Computed values

With r²SCAN+rVV10, we obtain for trigonal Ge2As2Te5 (space group P-3m1, trigonal) a 4p orbital population per As atom (occupied states) of 3.0, a VBM-referenced center of mass of the occupied As 4p partial DOS of -4.28 eV, a 5s orbital population per Te atom (occupied states) of 1.8, a VBM-referenced center of mass of the occupied Te 5s partial DOS of -11.36 eV, a 5p orbital population per Te atom (occupied states) of 4.1 and a VBM-referenced center of mass of the occupied Te 5p partial DOS of -3.00 eV.